When Ba on Si's site in 3C-SiC [F-43m] is calculated with r²SCAN with HSE06 band edges, the ZPL energy for electron capture by the +2 charge state is 1.27 eV. We ran r2SCAN on CeAgAl3 [I4mm] and found that its n(Al 3p) per atom summed over filled states is 2.2 and its Al 3p-band center vs. EF (occupied states) is -2.97 eV. When C10H12INO6S [P1] is calculated with r²SCAN+rVV10, the shortest O–I bond length is 1.81 Å. When orthorhombic Zn2SnO4 (001) [spinel (100)] on top of tetragonal BaO2 (001) is calculated with r²SCAN+rVV10, the work of separation is 0.80 J/m², the minimum distance across the interface d_min is 2.05 Å and the interfacial dipole is 0.91 eV. When ZrTiCSb [P-3m1] is calculated with r2SCAN, the bare conduction-electron plasma energy Ep is 4.47 eV, the lowest unscreened intraband plasma energy over electric-field directions is 3.56 eV, the lowest plasmon excitation energy is 18.74 eV, the localized surface plasmon resonance quality factor −ε1/ε2 at 633 nm is 0.09, the opaque-surface solar absorptance α_sol is 43 % and the visible transmittance T_vis at a film thickness of 10 nm is 30 %. When double perovskite Sr2CoNbO6 [Fm-3m] is calculated with r²SCAN+U, the vibrational Helmholtz free energy at 50 K is 64 meV per atom, the vibrational Helmholtz free energy at 100 K is 63 meV per atom, the vibrational Helmholtz free energy at 200 K is 54 meV per atom, the vibrational Helmholtz free energy at 298 K is 36 meV per atom, the vibrational Helmholtz free energy at 600 K is -52 meV per atom and the vibrational Helmholtz free energy at 1000 K is -225 meV per atom. When Cr2Rh5Ir [Pbam] is calculated with r2SCAN, the largest on-site spin moment (sphere-integrated) is 2.78 μB and the min E(other magnetic orders) − min E(altermagnetic orders) is -112 meV per magnetic atom. We ran r²SCAN with HSE06 band edges on a substitutional nitrogen impurity at the tellurium site in CoGeTe [Pbca] and found that its ZPL energy for electron capture by the 0 charge state is 0.46 eV, its relaxation energy E_rel (electron capture, initial charge 0) is 0.53 eV, its average phonon energy ⟨ħω⟩ for electron trapping at a defect of charge 0 is 15 meV, its S (Huang–Rhys, lower bound) for e⁻ capture at q = 0 is 35.8 and its classical ΔEb for nonradiative electron capture at charge 0 is 0.00 eV.